r2SCAN+rVV10 gives Na₂PdP₂O₇ (space group C2/c, monoclinic) a magnetic moment of 0.00 μB per formula unit. rev-vdW-DF2 gives Hg₃S₂O₆ (space group P-1, triclinic) a total magnetic moment of 0.00 μB per formula unit. r²SCAN predicts that TlFeHf₂F₁₁ (space group C2/m, monoclinic) (remark: another spin order may be lower) has a net magnetic moment of 4.00 μB per formula unit. r2SCAN+rVV10 gives B-Gd₂O₃ (remark: the magnetic order is undecided) a magnetic moment of 0.00 μB per formula unit. r2SCAN+U predicts that Ba₃CaU₂O₉ (space group P-3m1, trigonal) has a total magnetic moment per formula unit of 0.00 μB. r2SCAN+U gives BaCoInO₄ (space group P2₁/c, monoclinic) a net moment per formula unit of 0.00 μB. r2SCAN+rVV10 predicts that BaMg₄Hg₅ (space group P4/mmm, tetragonal) has a magnetic moment of 0.00 μB per formula unit. GGA-PBE predicts that KBCl₄ (space group I4₁/a, tetragonal) has a total spin moment per formula unit of 0.00 μB. r²SCAN predicts that Ca₂FeIr₄Si₃ (space group P-4m2, tetragonal) has a total spin moment per formula unit of 0.00 μB. r2SCAN0 predicts that olivine LiNiPO₄ (remark: in its own antiferromagnetic order) has a total spin moment of 0.00 μB/formula unit. r²SCAN gives Zr₂GeN (space group P6₃/mmc, hexagonal) a total spin moment per formula unit of 0.00 μB. LAK predicts that Sr2FePtO6 (space group P4/mmm) (remark: another spin order may be lower) has a magnetic moment of 4.85 μB/formula unit.